Simulation summary

Calculations on GaBi (Pm-3m) with PET-MAD-S 1.6 (machine-learned potential) yield a unit cell volume (Z = 1) of 50.69 Å³ and a volume per atom of 25.34 Å³.

Calculations on Ir2Zn3 (No. 166) with PET-MAD-S 1.6 (machine-learned potential) yield a unit cell volume (hexagonal axes, 15 atoms) of 206.4 Å³.

Calculations on Na5CuSbAs (R3m) with PET-MAD-S 1.6 (machine-learned potential) yield a unit cell volume (hexagonal axes) of 583.0 Å³ and a number of formula units Z of 3.

With RPBE, we obtain for SrGa2O4 (No. 14) a unit cell volume of 867.4 Å³, a number of formula units Z of 8 and a volume per atom of 15.49 Å³.

With PBE, we obtain for NbMo3 (No. 123) a unit cell volume (Z = 1) of 65.09 Å³.

With PBEsol, we obtain for GdSH (No. 129) a unit cell volume of 91.23 Å³ and a number of atoms in the cell of 6.

Calculations on MnFe2B4 (No. 71) with r²SCAN+rVV10 yield a unit cell volume (Z = 2) of 110.3 Å³.

Calculations on Sr4Hf3ZrO12 (No. 83) with MACE-MPA-0+D3(BJ) (machine-learned potential) yield a unit cell volume of 276.3 Å³, a number of formula units Z of 1 and a volume per atom of 13.81 Å³.